{"formula": "rhombohedral Pb3CdTe4", "sg": "R-3m, No. 166", "case": "+1.2% biaxial strain in the (0001) plane", "xc": "DFT-PBEsol", "hole conductivity effective mass (directional harmonic mean) [m_e]": 0.223, "E_strain [meV/atom]": 1.715, "average in-plane stress (tensile positive) [GPa]": 0.716}
{"formula": "monoclinic IrPd3B2", "sg": "Pm, No. 6", "xc": "DFT (r2SCAN)", "reflectance at a wavelength of 450 nm [%]": 43, "reflectance at a wavelength of 550 nm [%]": 49, "reflectance at a wavelength of 633 nm [%]": 51, "reflectance at a wavelength of 650 nm [%]": 51}
{"formula": "orthorhombic Lu5Re2C7", "sg": "Cmmm, No. 65", "xc": "DFT (r2SCAN)", "lutetium 5d density of states at the Fermi energy per eV per lutetium atom": 0.19, "lutetium 4f density of states at the Fermi energy per eV per lutetium atom": 0.005, "rhenium 5d density of states at the Fermi energy per eV per rhenium atom": 0.46, "carbon 2p density of states at the Fermi energy per eV per carbon atom": 0.097}
{"formula": "orthorhombic MoCoB", "sg": "Pnma, No. 62", "xc": "DFT-PBEsol", "modulus of rigidity [GPa]": 193, "Young's modulus [GPa]": 486}